Simulation summary

PET-MAD-S 1.6 (machine-learned potential) predicts that GaIr₃ in Cmmm, no. 65 has a volume of the unit cell of 113.5 Å³ and a number of formula units Z of 2.
r2SCAN meta-GGA predicts that HfZr3O8 in Pmmm has a volume of the unit cell of 131.2 Å³, a number of formula units Z of 1 and a volume per atom of 10.93 Å³.
PET-OMAD-S (machine-learned potential) gives simple cubic silicon a volume of the unit cell of 15.82 Å³ and a number of atoms in the cell of 1.
HISS predicts that Mo₄TaNb₃ in P4/mmm, no. 123 has a volume of the unit cell of 131.1 Å³ and a number of formula units Z of 1.
r2SCAN+D3(BJ) predicts that WNb₂ReSe₈ in Pmm2, no. 25 has a volume of the unit cell of 252.1 Å³, a number of atoms in the cell of 12 and a volume per atom of 21.01 Å³.
r2SCAN meta-GGA predicts that SnAg₄ in I4/m, no. 87 has a volume of the unit cell of 185.1 Å³ and a number of formula units Z of 2.
DFT-LDA gives BiTe in Fm-3m a volume of the unit cell of 257.3 Å³ and a number of atoms in the cell of 8.
SG4 gives LaBaN in P4/nmm, no. 129 a volume of the unit cell (Z = 2) of 181.9 Å³ and a volume per atom of 30.31 Å³.
r2SCAN+rVV10 gives In8GaBi6 in R-3 a volume of the unit cell (hexagonal axes, 45 atoms) of 1410 Å³.
HSE06+D3 predicts that SnHgSe in Cmme, no. 67 has a volume of the unit cell (Z = 4) of 302.6 Å³ and a volume per atom of 25.22 Å³.
r2SCAN meta-GGA gives GaCoFe₂ in F4̄3m, no. 216 a volume of the unit cell (Z = 4) of 188.0 Å³.
r2SCAN meta-GGA predicts that Ta₃C₂P in R3m, no. 160 has a volume of the unit cell (hexagonal axes) of 226.1 Å³ and a number of atoms in the cell of 18.
r2SCAN meta-GGA predicts that AlTaMn₂ in Fm3̄m, no. 225 has a volume of the unit cell of 232.0 Å³, a number of formula units Z of 4 and a volume per atom of 14.50 Å³.
r2SCAN meta-GGA predicts that nickel disilicide in Fm3̄m, no. 225 has a volume of the unit cell (12 atoms) of 156.4 Å³.
r2SCAN meta-GGA predicts that PdTaGe in P6̄2m, no. 189 has a volume of the unit cell (9 atoms) of 141.7 Å³.
r2SCAN meta-GGA gives zinc-blende BeSe in F-43m a volume of the unit cell of 138.0 Å³ and a number of atoms in the cell of 8.
r2SCAN meta-GGA gives BeSiSb₂ in I4̄2d, no. 122 a volume of the unit cell (Z = 4) of 395.0 Å³.
r2SCAN+rVV10 gives AgPmSb₂ in P4/nmm, no. 129 a volume of the unit cell of 200.4 Å³ and a number of atoms in the cell of 8.
r2SCAN+rVV10 predicts that SnBiSrI₄ in R3̄m, no. 166 has a volume of the unit cell (hexagonal axes, Z = 6) of 1752 Å³.
optB86b-vdW gives phosphorus in R3̄m, no. 166 a volume of the unit cell (hexagonal axes, 21 atoms) of 356.6 Å³.
AM05 gives Cs3ClI2 in P-3m1 a volume of the unit cell (6 atoms) of 322.0 Å³.
r2SCAN meta-GGA predicts that body-centered cubic potassium has a volume of the unit cell (2 atoms) of 152.2 Å³.
r2SCAN+rVV10 predicts that Cs2Ge3Te4 in P-3 has a volume of the unit cell of 706.5 Å³, a number of formula units Z of 2 and a volume per atom of 39.25 Å³.
r2SCAN50+SOC predicts that Cd₂Si₂Bi₃Sb in C2, no. 5 has a volume of the unit cell (16 atoms) of 501.4 Å³ and a volume per atom of 31.34 Å³.